Calculated properties

1. LaSn5 (Immm): r2SCAN elastic shear modulus 26.5 GPa, elastic modulus 68.7 GPa, Poisson's ratio σ 0.29, ρ 7.14 g/cm³, bulk modulus −V(∂P/∂V) 55.0 GPa, universal anisotropy index (5G_V/GR + KV/KR − 6) 0.96
2. Li2IrIn (F-43m): r2SCAN elastic shear modulus 29.8 GPa, elastic modulus 80.5 GPa, Poisson's ratio σ 0.35, ρ 8.68 g/cm³, bulk modulus −V(∂P/∂V) 90.9 GPa, universal anisotropy index (5G_V/GR + KV/KR − 6) 3.3